According to r2SCAN, tetragonal Co₂Fe₃Ni₃ (space group P4mm) has a cell volume V (8 atoms) of 88.98 Å³.

According to PBEsol, orthorhombic Hf₂TaGe₄Si₂ (space group C222) has a unit cell volume (18 atoms) of 292.5 Å³.

According to r2SCAN, C40 vanadium digermanide has a cell volume (9 atoms) of 130.0 Å³.

According to r²SCAN+U, Ca3MnO4 (space group Pmmm) has a volume of the conventional unit cell of 104.3 Å³ and a number of atoms in the cell of 8.